Simulation summary

trigonal Cs₃LuSb₂O₆ (space group P-3m1, trigonal) by DFT-HSE06 -> computed least direct gap 3.83 eV, computed band gap with spin-orbit coupling 3.63 eV, computed least direct gap with spin-orbit coupling 3.78 eV